We ran r2SCAN on Ag1 Ga5 S4 Se4 in #111 and found that its cell volume V is 326.6 Å³, its number of atoms in the cell is 14 and its volume per atom is 23.33 Å³.